PET-OMAD-S (machine-learned potential) predicts that ordered CsK0.5Rb0.5Te3 (Cm) has a conventional cell volume (20 atoms) of 806.9 Å³.
HSE gives ordered Ba0.5Sr0.5MgIn3 (C222) a unit cell volume of 577.2 Å³ and a number of atoms in the cell of 20.
r²SCAN predicts that SrLi2SiSSe3 (Cm) has a unit cell volume of 366.5 Å³ and a number of formula units Z of 2.
r²SCAN gives LiScTiO4 (Pmc21) a unit-cell volume of 151.1 Å³ and a number of atoms in the cell of 14.
PET-OMat-S (machine-learned potential) gives Mg2SnGeN4 (Pc) a volume of the conventional unit cell of 210.9 Å³ and a number of formula units Z of 2.
vdW-DF-cx gives Li2TeCl6 (P-31m) a volume of the unit cell of 213.7 Å³, a number of formula units Z of 1 and a volume per atom of 23.74 Å³.
r²SCAN predicts that TiNbMo14 (Cmmm) has a unit cell volume of 506.0 Å³, a number of formula units Z of 2 and a volume per atom of 15.81 Å³.
GGA-PBEsol predicts that Pb3HfZr2O9 (Cmmm) has a volume of the conventional unit cell of 424.1 Å³ and a number of formula units Z of 2.
r²SCAN gives Na3Sc2V3O12 (Ia-3d) a unit-cell volume of 1987 Å³ and a number of formula units Z of 8.
vdW-DF-cx gives TlSe-type TlS a cell volume V of 406.1 Å³ and a number of formula units Z of 8.
GGA-PBEsol gives B1 InN a unit-cell volume of 99.93 Å³ and a number of formula units Z of 4.
LDA predicts that Ca4NSbTe (Cmcm) has a cell volume V of 688.6 Å³, a number of atoms in the cell of 28 and a volume per atom of 24.59 Å³.